DFT results

CASN (space group P2$_1$, no. 4), valence-band holes
functional: HSE06 + SOC
thermopower at room temperature for a doping level of 1e+18 cm⁻³: 643 μV K⁻¹
thermopower at room temperature for a doping level of 1e+19 cm⁻³: 445 μV K⁻¹
thermopower at room temperature for a doping level of 1e+20 cm⁻³: 251 μV K⁻¹
thermopower at room temperature for a doping level of 1e+21 cm⁻³: 86 μV K⁻¹